r²SCAN gives Zr2Nb4C3P3 in #15 a Vzz at the Zr nucleus of -3.04 ×10²¹ V/m², an asymmetry parameter of the electric field gradient at Zr of 0.34, a Zr NQCC (absolute value) of 13.0 MHz and a highest nuclear quadrupole resonance frequency of zirconium of 3.80 MHz.
r²SCAN gives YHf3Rh4 in #166 a spectral reflectance R(λ) at 450 nm of 39 %, a spectral reflectance R(λ) at 550 nm of 48 %, a spectral reflectance R(λ) at 633 nm of 54 % and a spectral reflectance R(λ) at 650 nm of 55 %.
r²SCAN predicts that ZnPd3O6 in Cmmm has a shear modulus of 54.9 GPa, a Young's modulus E of 151 GPa, a negative ratio of transverse to axial strain of 0.38, a mass density of 7.28 g/cm^3, a bulk modulus B of 202 GPa and a universal anisotropy index A^U of 6.0.
HSE gives the (010) ordered Zr0.5Ti0.5Si2 surface in #2 (15.1 Å slab) a computed electronic band gap of 0.00 eV.
r²SCAN+rVV10 gives Ge3Se7 in C2 an atomic volume of 27.4 Å^3/atom.
r²SCAN+rVV10 predicts that Y2ScSb3 in #12 has a DOS at EF with SOC of 0.12 per eV per atom.
r²SCAN gives YMgZr2N in #123 a density of states at the Fermi energy of 0.49 per eV per atom.
r²SCAN+rVV10 gives Bi5Zr2O12 in #12 (remark: the magnetic order is undecided) a magnetic moment of 0.05 μB per atom.
r²SCAN+rVV10 predicts that C8H16Cl3N4S2Sb in #2 has a mean net atomic charge of N from Bader analysis of -1.30 e, a mean net atomic charge of H from Bader analysis of 0.16 e, a mean net atomic charge of Sb from Bader analysis of 1.47 e, a mean net atomic charge of C from Bader analysis of 0.47 e, a mean net atomic charge of S from Bader analysis of -0.22 e and a mean net atomic charge of Cl from Bader analysis of -0.69 e.
r²SCAN+rVV10 predicts that the (110) OsAl surface in #221 (8.5 Å slab) has a DOS within ~0.2 eV of EF of 0.822 states/eV per atom.
r²SCAN+rVV10 shifted to the HSE06 gap predicts that Cs2TlPCl6 in #225 has a long-wavelength limit of the optical refractive index n∞ of 2.30, an electronic dielectric constant of 5.27, a n(589 nm) of 2.60, a direct absorption onset at α = 1 μm⁻¹ of 1.47 eV, a computed onset–gap separation (E_onset − E_gap) of 0.02 eV and a direct absorption onset at α = 10 μm⁻¹ of 2.31 eV.
r²SCAN gives CaNiGa4 in #63 an E_f of -0.45 eV atom⁻¹.